Calculated properties

With PBEsol, we obtain for CaLa2SnO6 (R3) (constrained to the PbLa2SnO6 lattice) a lowest optical phonon at the zone centre (negative if imaginary) of 105.0 cm⁻¹, a mean electronic relative permittivity of 4.386, a long-wavelength refractive index (mean over directions) of 2.094 and a birefringence (extraordinary less ordinary index) of -0.046.
Calculations on CaYAsS (R3m) with r²SCAN yield an electron density of states mass of 0.88 m_e, an effective density of conduction states at 300 K of 2.1e+19 per cm³, a distance to the next conduction band of 2.93 eV, a hole mass of 0.54 m_e, a hole density of states mass of 0.86 m_e and an effective density of valence states at 300 K of 2e+19 per cm³.